Simulation summary

## hexagonal Y3Mg3PdCuAl (P-6)
r²SCAN results
plasma energy: 3.57 eV
r.m.s. Fermi speed: 3.57 ×10⁵ m/s
ρ_0 × λ: 15.8 ×10⁻¹⁶ Ω m²
plasma frequency along the direction where it is lowest: 2.72 eV
highest plasma frequency ω_p in any direction: 4.83 eV
resistivity–mean free path product along the best axis: 9.07 ×10⁻¹⁶ Ω m²

## CuNi3Sn2S8 (Imm2)
r²SCAN results
principal EFG component V_zz at the Cu site: 1.68 ×10²¹ V/m²
asymmetry parameter of the electric field gradient at Cu: 0.69
magnitude of e²qQ/h at the Cu site: 8.95 MHz
highest ν_NQR(Cu): 4.82 MHz
principal EFG component V_zz at the Sn site: -3.85 ×10²¹ V/m²
asymmetry parameter of the electric field gradient at Sn: 0.03